First-principles data

PET-OMat-S (machine-learned potential) run on ScHf5C6 [C2/m, no. 12] finished: conventional cell volume (Z = 2) = 301.2 Å³
r2SCAN+D3(BJ) run on Ga2NP [P-6m2, no. 187] finished: conventional cell volume (Z = 1) = 69.90 Å³
DFT-LDA run on Pb4SSe2Te [R3m, no. 160] finished: conventional cell volume (hexagonal axes) = 661.2 Å³, number of formula units Z = 3
r2SCAN+U run on NbV3O8 [C2, no. 5] finished: conventional cell volume (24 atoms) = 252.5 Å³, volume per atom = 10.52 Å³
rVV10 run on GaAsSe4 [P-42c, no. 112] finished: conventional cell volume (Z = 2) = 359.7 Å³
r2SCAN meta-GGA run on Ba3SrSn4O12 [Pmmm] finished: conventional cell volume = 279.0 Å³, number of atoms in the cell = 20
r2SCAN meta-GGA run on Sc3CuZn3Si2 [P-62m, no. 189] finished: conventional cell volume (9 atoms) = 145.3 Å³
DFT (PBEsol) run on Ti6Co4Si3Ge3 [Amm2] finished: conventional cell volume = 437.8 Å³, number of formula units Z = 2
r2SCAN meta-GGA run on CrCoPt2 [P4/mmm, no. 123] finished: conventional cell volume (Z = 1) = 55.76 Å³
WC run on NaCaYF6 [P3, no. 143] finished: conventional cell volume = 108.3 Å³, number of formula units Z = 1
r2SCAN meta-GGA run on ZrNbH4 [P4/mmm, no. 123] finished: conventional cell volume = 50.94 Å³, number of formula units Z = 1
rVV10 run on YNiNS [R-3m, no. 166] finished: conventional cell volume (hexagonal axes, 24 atoms) = 408.4 Å³
PET-OMat-S (machine-learned potential) run on CoNi2 [C2/m] finished: conventional cell volume = 129.4 Å³, number of formula units Z = 4
r2SCAN meta-GGA run on ThNbN2 [Pnma, no. 62] finished: conventional cell volume = 222.6 Å³, number of formula units Z = 4
PET-OMat-S (machine-learned potential) run on IrPdNiSi6 [Imm2, no. 44] finished: conventional cell volume (Z = 2) = 269.0 Å³, volume per atom = 14.94 Å³
r2SCAN meta-GGA run on Hf2MnCo [P4/mmm, no. 123] finished: conventional cell volume (Z = 1) = 62.24 Å³
r2SCAN+SOC run on Pb2ZnSSe2 [Imm2, no. 44] finished: conventional cell volume (Z = 2) = 337.6 Å³
SevenNet-0 (machine-learned potential) run on GaAlO3 [Cm, no. 8] finished: conventional cell volume (Z = 4) = 205.3 Å³, volume per atom = 10.27 Å³
HSEsol run on SrHg2ZnO4 [I222, no. 23] finished: conventional cell volume (16 atoms) = 246.4 Å³
DFT (PBEsol) run on Co4NiPd3 [R-3m] finished: conventional cell volume (hexagonal axes) = 293.0 Å³, number of formula units Z = 3
r2SCAN meta-GGA run on Hg3GeO4 [P1, no. 1] finished: conventional cell volume (8 atoms) = 145.2 Å³, volume per atom = 18.15 Å³
r2SCAN+rVV10 run on RbSnSbTe3 [P2_1/m, no. 11] finished: conventional cell volume (Z = 2) = 454.2 Å³, volume per atom = 37.85 Å³
DFT-LDA run on IrCo [R-3m, no. 166] finished: conventional cell volume (hexagonal axes, 6 atoms) = 72.79 Å³
DFT (PBEsol) run on Ba2SrCaCu [P4/mmm, no. 123] finished: conventional cell volume = 225.3 Å³, number of formula units Z = 1, volume per atom = 45.06 Å³